1. monoclinic BaGe(AsO4)2 (space group C2/m, no. 12): r2SCAN shifted to the HSE06 gap long-wavelength refractive index 1.75, clamped-ion dielectric permittivity ε(∞) 3.05, n(589 nm) 1.77, long-wavelength Δn 0.049, birefringence value (Δn) at λ = 589 nm 0.050, Abbe number 53
2. monoclinic Li2MnUCl8 (space group P2/m, no. 10): r2SCAN+U+rVV10 shifted to the HSE06 gap long-wavelength refractive index 1.77, clamped-ion dielectric permittivity ε(∞) 3.14, n(589 nm) 1.80, long-wavelength Δn 0.053, birefringence value (Δn) at λ = 589 nm 0.058, Abbe number 37
3. monoclinic Zn2MnSe3 (space group Cc, no. 9): r2SCAN shifted to the HSE06 gap long-wavelength refractive index 2.44, clamped-ion dielectric permittivity ε(∞) 5.95, n(589 nm) 2.60, long-wavelength Δn 0.012, birefringence value (Δn) at λ = 589 nm 0.017, direct-transition absorption onset at α = 1 × 10⁴ cm⁻¹ 2.73 eV
4. Bi2AuPuO8 (space group P-1): r2SCAN shifted to the HSE06 gap long-wavelength refractive index 2.46, clamped-ion dielectric permittivity ε(∞) 6.06, n(589 nm) 2.68, long-wavelength Δn 0.471, birefringence value (Δn) at λ = 589 nm 0.578, direct-transition absorption onset at α = 1 × 10⁴ cm⁻¹ 2.42 eV
5. rhombohedral PdGeF6 (space group R-3, no. 148): r2SCAN shifted to the HSE06 gap long-wavelength refractive index 1.56, clamped-ion dielectric permittivity ε(∞) 2.43, n(589 nm) 1.57, long-wavelength Δn 0.012, birefringence value (Δn) at λ = 589 nm 0.016, Abbe number 47
6. orthorhombic Rb3Y2(BO3)3 (space group Pna2_1, no. 33): r2SCAN shifted to the HSE06 gap long-wavelength refractive index 1.66, clamped-ion dielectric permittivity ε(∞) 2.77, n(589 nm) 1.68, long-wavelength Δn 0.026, birefringence value (Δn) at λ = 589 nm 0.027, Abbe number 58
7. orthorhombic Na5CoF8 (space group Cmmm, no. 65): r2SCAN+U shifted to the HSE06 gap long-wavelength refractive index 1.37, clamped-ion dielectric permittivity ε(∞) 1.88, n(589 nm) 1.39, long-wavelength Δn 0.028, birefringence value (Δn) at λ = 589 nm 0.032, Abbe number 39
8. CaCoSi4O10 (space group Ccce): r2SCAN+U shifted to the HSE06 gap long-wavelength refractive index 1.60, clamped-ion dielectric permittivity ε(∞) 2.58, n(589 nm) 1.62, long-wavelength Δn 0.017, birefringence value (Δn) at λ = 589 nm 0.019, Abbe number 64
9. monoclinic BiInS3 (space group P2_1/m, no. 11): r2SCAN shifted to the HSE06 gap with spin–orbit coupling long-wavelength refractive index 3.13, clamped-ion dielectric permittivity ε(∞) 9.83, n(589 nm) 3.82, long-wavelength Δn 0.299, birefringence value (Δn) at λ = 589 nm 0.525, direct-transition absorption onset at α = 1 × 10⁴ cm⁻¹ 1.63 eV
10. trigonal LiSrCeCl6 (space group P-31c, no. 163): r2SCAN+U shifted to the HSE06 gap long-wavelength refractive index 1.62, clamped-ion dielectric permittivity ε(∞) 2.61, n(589 nm) 1.63, long-wavelength Δn 0.017, birefringence value (Δn) at λ = 589 nm 0.018, Abbe number 60
11. monoclinic La2CuZrO6 (space group P2_1/m, no. 11): r2SCAN shifted to the HSE06 gap long-wavelength refractive index 2.12, clamped-ion dielectric permittivity ε(∞) 4.48, n(589 nm) 2.19, long-wavelength Δn 0.146, birefringence value (Δn) at λ = 589 nm 0.206, Abbe number 18
12. trigonal CaCo2F6 (space group P-31m, no. 162): r2SCAN+U shifted to the HSE06 gap long-wavelength refractive index 1.49, clamped-ion dielectric permittivity ε(∞) 2.21, n(589 nm) 1.50, long-wavelength Δn 0.026, birefringence value (Δn) at λ = 589 nm 0.027, Abbe number 77
13. KCuNpS3 (space group Cmcm): r2SCAN shifted to the HSE06 gap long-wavelength refractive index 2.45, clamped-ion dielectric permittivity ε(∞) 5.98, n(589 nm) 3.01, long-wavelength Δn 0.402, birefringence value (Δn) at λ = 589 nm 1.020, direct-transition absorption onset at α = 1 × 10⁴ cm⁻¹ 2.10 eV
14. monoclinic OsSbTe (space group P2_1/c, no. 14): r2SCAN shifted to the HSE06 gap long-wavelength refractive index 3.94, clamped-ion dielectric permittivity ε(∞) 15.5, n(589 nm) 4.73, long-wavelength Δn 0.212, birefringence value (Δn) at λ = 589 nm 0.393, direct-transition absorption onset at α = 1 × 10⁴ cm⁻¹ 1.77 eV
15. weberite-type La3TaO7 (space group Cmcm, no. 63): r2SCAN shifted to the HSE06 gap long-wavelength refractive index 2.05, clamped-ion dielectric permittivity ε(∞) 4.20, n(589 nm) 2.09, long-wavelength Δn 0.021, birefringence value (Δn) at λ = 589 nm 0.023, Abbe number 36
16. Na2TlNbS4 (space group Fmm2): r2SCAN+rVV10 shifted to the HSE06 gap long-wavelength refractive index 2.49, clamped-ion dielectric permittivity ε(∞) 6.18, n(589 nm) 2.75, long-wavelength Δn 0.034, birefringence value (Δn) at λ = 589 nm 0.066, Abbe number 5.5
17. monoclinic Pb(SH)2 (space group Pm, no. 6): r2SCAN shifted to the HSE06 gap with spin–orbit coupling long-wavelength refractive index 2.56, clamped-ion dielectric permittivity ε(∞) 6.58, n(589 nm) 3.07, long-wavelength Δn 0.296, birefringence value (Δn) at λ = 589 nm 0.710, direct-transition absorption onset at α = 1 × 10⁴ cm⁻¹ 1.63 eV
18. Ba2TiMoO6 (space group I4/mmm): r2SCAN+U shifted to the HSE06 gap long-wavelength refractive index 2.49, clamped-ion dielectric permittivity ε(∞) 6.18, n(589 nm) 2.91, long-wavelength Δn 0.019, birefringence value (Δn) at λ = 589 nm 0.136, direct-transition absorption onset at α = 1 × 10⁴ cm⁻¹ 2.39 eV
19. rhombohedral Rb2Ti(IO3)6 (space group R-3, no. 148): r2SCAN shifted to the HSE06 gap long-wavelength refractive index 2.01, clamped-ion dielectric permittivity ε(∞) 4.05, n(589 nm) 2.08, long-wavelength Δn 0.053, birefringence value (Δn) at λ = 589 nm 0.048, Abbe number 21
20. triclinic Ag2Sb2S5 (space group P-1, no. 2): r2SCAN shifted to the HSE06 gap long-wavelength refractive index 3.14, clamped-ion dielectric permittivity ε(∞) 9.84, n(589 nm) 4.17, long-wavelength Δn 1.026, birefringence value (Δn) at λ = 589 nm 2.335, direct-transition absorption onset at α = 1 × 10⁴ cm⁻¹ 1.85 eV
21. orthorhombic Sr2ZnSnS5 (space group Cmc2_1, no. 36): r2SCAN shifted to the HSE06 gap long-wavelength refractive index 2.42, clamped-ion dielectric permittivity ε(∞) 5.86, n(589 nm) 2.60, long-wavelength Δn 0.033, birefringence value (Δn) at λ = 589 nm 0.084, direct-transition absorption onset at α = 1 × 10⁴ cm⁻¹ 1.81 eV
22. C8H8N2S2 (space group P21/c): r2SCAN+rVV10 shifted to the HSE06 gap long-wavelength refractive index 1.97, clamped-ion dielectric permittivity ε(∞) 3.87, n(589 nm) 2.07, long-wavelength Δn 0.446, birefringence value (Δn) at λ = 589 nm 0.535, Abbe number 12
23. monoclinic KTl3In2Br6 (space group C2/m, no. 12): r2SCAN+rVV10 shifted to the HSE06 gap long-wavelength refractive index 2.19, clamped-ion dielectric permittivity ε(∞) 4.77, n(589 nm) 2.35, long-wavelength Δn 0.005, birefringence value (Δn) at λ = 589 nm 0.010, direct-transition absorption onset at α = 1 × 10⁴ cm⁻¹ 2.63 eV
24. Ra3Gd2MoO9 (space group P-3m1): r2SCAN shifted to the HSE06 gap long-wavelength refractive index 2.12, clamped-ion dielectric permittivity ε(∞) 4.50, n(589 nm) 2.19, long-wavelength Δn 0.002, birefringence value (Δn) at λ = 589 nm 0.004, Abbe number 20
25. KCO2N6 (space group P-1): r2SCAN shifted to the HSE06 gap long-wavelength refractive index 1.74, clamped-ion dielectric permittivity ε(∞) 3.03, n(589 nm) 1.78, long-wavelength Δn 0.319, birefringence value (Δn) at λ = 589 nm 0.347, Abbe number 25
26. RbLaCdCl6 (space group P-31c): r2SCAN+rVV10 shifted to the HSE06 gap long-wavelength refractive index 1.67, clamped-ion dielectric permittivity ε(∞) 2.80, n(589 nm) 1.70, long-wavelength Δn 0.022, birefringence value (Δn) at λ = 589 nm 0.025, Abbe number 39
27. Rb2BeCl4 (space group P21/m): r2SCAN+rVV10 shifted to the HSE06 gap long-wavelength refractive index 1.62, clamped-ion dielectric permittivity ε(∞) 2.63, n(589 nm) 1.64, long-wavelength Δn 0.005, birefringence value (Δn) at λ = 589 nm 0.006, Abbe number 56
28. triclinic C10H8BCl2N2 (space group P-1, no. 2): r2SCAN+rVV10 shifted to the HSE06 gap long-wavelength refractive index 2.92, clamped-ion dielectric permittivity ε(∞) 8.51, n(589 nm) 1.43, long-wavelength Δn 1.700, birefringence value (Δn) at λ = 589 nm 1.008, direct-transition absorption onset at α = 1 × 10⁴ cm⁻¹ 0.39 eV
29. monoclinic C6H2N3Cl3 (space group P2_1, no. 4): r2SCAN+rVV10 shifted to the HSE06 gap long-wavelength refractive index 1.90, clamped-ion dielectric permittivity ε(∞) 3.61, n(589 nm) 1.97, long-wavelength Δn 0.558, birefringence value (Δn) at λ = 589 nm 0.633, Abbe number 18
30. monoclinic Al7BN8 (space group Cm, no. 8): r2SCAN shifted to the HSE06 gap long-wavelength refractive index 2.02, clamped-ion dielectric permittivity ε(∞) 4.10, n(589 nm) 2.06, long-wavelength Δn 0.029, birefringence value (Δn) at λ = 589 nm 0.032, Abbe number 44
31. monoclinic C6H6LiNO4 (space group P2_1/c, no. 14): r2SCAN+rVV10 shifted to the HSE06 gap long-wavelength refractive index 1.77, clamped-ion dielectric permittivity ε(∞) 3.13, n(589 nm) 1.83, long-wavelength Δn 0.499, birefringence value (Δn) at λ = 589 nm 0.596, Abbe number 15
32. orthorhombic RbCeTeCl2 (space group Cmcm, no. 63): r2SCAN+rVV10 shifted to the HSE06 gap long-wavelength refractive index 1.97, clamped-ion dielectric permittivity ε(∞) 3.88, n(589 nm) 2.06, long-wavelength Δn 0.219, birefringence value (Δn) at λ = 589 nm 0.294, direct-transition absorption onset at α = 1 × 10⁴ cm⁻¹ 3.08 eV